First-principles data

According to OFR2, intermetallic Au3InSnBi (space group R3) has a volume of the unit cell (hexagonal axes) of 410.4 Å³ and a number of formula units Z of 3.
According to PBEsol, NaLaSn2O6 (space group P4/mmm) has a volume of the conventional unit cell (Z = 1) of 132.1 Å³ and a volume per atom of 13.21 Å³.
According to r²SCAN, Ta2Nb5Ru (space group Pbam) has a cell volume V of 277.6 Å³, a number of formula units Z of 2 and a volume per atom of 17.35 Å³.
At the rVV10 level, Sc2AsPS8 (space group P1) shows a cell volume of 272.2 Å³, a number of atoms in the cell of 12 and a volume per atom of 22.68 Å³.